DFT results

We ran r2SCANh on MnGeI4 (C2/m) (remark: other calculations of this phase find no net moment) and found that its net moment per formula unit is 5.00 μB.
When Sr₃GeO₅ (I4/mcm) is calculated with r2SCAN0, the magnetic moment per formula unit is 0.00 μB.
We ran r²SCAN on SnLi₂Ge₂ (P4/mbm) and found that its net moment per formula unit is 0.00 μB.
When AlCu₅Pd₂ (Pbam) is calculated with r²SCAN, the total magnetic moment is 0.00 μB per formula unit.
We ran PBE on ZnIr₂B₂ (I4/mmm) and found that its net moment per formula unit is 0.00 μB.
When HgIrLu₂ (P4/mmm) is calculated with r²SCAN, the magnetic moment is 0.00 μB per formula unit.
When Sr5Ir3O12 (P-62m) is calculated with r²SCAN, the total magnetic moment is 1.66 μB/formula unit.
When Ti₂AcNaO₆ (Amm2) is calculated with rev-vdW-DF2, the magnetic moment per formula unit is 0.00 μB.
When Ti₃BC₂ (Cmcm) is calculated with r²SCAN, the total magnetic moment per formula unit is 0.00 μB.
We ran LDA on MgMn4O8 (R-3m) (remark: other calculations of this phase find no net moment) and found that its total spin moment per formula unit is 10.00 μB.
When Mg₄YSr₃ (P4/mmm) is calculated with r²SCAN, the magnetic moment is 0.22 μB/formula unit.
When GeNb₂Te₂Se₂ (P2₁/c) is calculated with r2SCAN+rVV10, the magnetic moment per formula unit is 0.00 μB.
We ran r²SCAN on CsTa(PO4)2 (C2/m) and found that its magnetic moment is 0.00 μB/formula unit.
We ran revPBE on manganese disilicide (MnSi₂) (I4/mmm) (remark: other calculations of this phase find no net moment) and found that its magnetic moment is 0.94 μB per formula unit.
When Sn₁₅Cd₇MoMg₈BAs₃₂ (P1) is calculated with r2SCAN+rVV10, the magnetic moment is 0.00 μB/formula unit.
When cobalt(II) metasilicate (CoSiO₃) (Pmma) is calculated with rVV10 (remark: doubtful: the cell isn't fully relaxed; another spin order may be lower), the total magnetic moment is 2.99 μB/formula unit.
We ran vdW-DF-cx on Mn₃CoLi₂O₈ (R3m) and found that its net magnetic moment is 5.79 μB/formula unit.
When SrUO4 (Pbcm) is calculated with r²SCAN, the net magnetic moment is 0.00 μB/formula unit.
We ran r2SCAN+D3(BJ) on Pt₄VS₃Se₇ (Cm) (remark: another spin order may be lower) and found that its total magnetic moment is 1.55 μB per formula unit.
We ran PBE on GaNi₅Li₂ (I4/mmm) and found that its magnetic moment is 0.54 μB/formula unit.
When ThTe3 (P21/m) is calculated with r2SCAN+D4, the magnetic moment is 0.00 μB/formula unit.
When Ti₃Y₂B₂ (P6₃/mmc) is calculated with r²SCAN, the total magnetic moment is 0.00 μB/formula unit.
When Cs6FeMo2O10 (P1) is calculated with r2SCAN+U, the total magnetic moment is 0.00 μB per formula unit.
We ran r²SCAN on In₂Pt (Fm3̄m) and found that its net moment is 0.00 μB/formula unit.
When InPt₂Sc₂ (P4/mbm) is calculated with r²SCAN, the total magnetic moment is 0.00 μB per formula unit.
We ran r2SCAN+rVV10 on MoVRbCl₆ (P3m1) and found that its total spin moment is 0.00 μB/formula unit.
We ran r²SCAN on SmCoGe2 (Cmcm) (remark: 4f moments left out; the magnetic order is undecided) and found that its magnetic moment is 0.78 μB/formula unit.
We ran r²SCAN on cobalt monosulfide (CoS) (F4̄3m) and found that its total magnetic moment is 0.00 μB per formula unit.
When thortveitite-type manganous pyrophosphate is calculated with PBE (remark: in its own antiferromagnetic order), the total spin moment is 0.00 μB per formula unit.
When Co₇Sc₃B₂ (R3̄m) is calculated with r²SCAN, the total magnetic moment per formula unit is 0.00 μB.
When VAsP (Pnma) is calculated with PBE, the magnetic moment is 0.00 μB/formula unit.
When Ti₂GdNaO₆ (Pmn2₁) is calculated with r2SCAN+U (remark: the magnetic order is undecided), the net moment per formula unit is 7.0 μB.